We ran r2SCAN meta-GGA on tetragonal BaGd₂Sc₂O₇ in #136 and found that its isochoric molar heat capacity at 50 K is 44 J/(mol K), its isochoric molar heat capacity at 100 K is 113 J/(mol K), its isochoric molar heat capacity at 200 K is 203 J/(mol K), its isochoric molar heat capacity at 298 K is 245 J/(mol K), its isochoric molar heat capacity at 600 K is 283 J/(mol K) and its isochoric molar heat capacity at 1000 K is 293 J/(mol K).
When cubic ordered Hf₀.₅Ti₀.₅Mn₂ in #216 is calculated with PBEsol+DMFT, the Sommerfeld constant is 22.131 mJ/(mol K²).